Calculated properties

Compound	Space group	Method	Result
orthorhombic Ni₂CaLa₂	Cmmm	MACE-MPA-0 (machine-learned potential)	conventional cell volume 266.4 Å³; number of atoms in the cell 10; volume per atom 26.64 Å³
Fe3Pt2Pd3	P-4m2	DFT (PBEsol)	conventional cell volume 109.8 Å³; number of formula units Z 1
MgLa3Al2	P4/mmm	r²SCAN+SOC	conventional cell volume (6 atoms) 173.9 Å³
ZnSe	P4/nmm	PBE+D3(BJ)	cell volume (4 atoms) 85.55 Å³
tetragonal ZnAuMg	I4mm	DFT (r2SCAN)	cell volume V 99.18 Å³; number of atoms in the cell 6
ZrCo2As2	P-3m1	DFT (r2SCAN)	unit cell volume 78.09 Å³; number of atoms in the cell 5
tetragonal Ru₂MgO₆	P4₂/mnm	DFT (r2SCAN)	unit cell volume (18 atoms) 191.2 Å³; volume per atom 10.62 Å³
trigonal Zr₂NaN₃	P3̄m1	DFT (PBEsol)	unit cell volume (Z = 1) 76.35 Å³
tetragonal NaRbHI	P4mm	DFT (PBE)	unit-cell volume 140.6 Å³; number of formula units Z 1
InGa4N5	Imm2	PET-OMAD-S (machine-learned potential)	cell volume 242.5 Å³; number of formula units Z 2
monoclinic Sn₂In₂Te₅	C2/m	r²SCAN+rVV10	unit cell volume 646.2 Å³; number of atoms in the cell 18
hexagonal AlCo₃Hf₂	P6₃/mmc	DFT (PBEsol)	unit cell volume (Z = 2) 164.1 Å³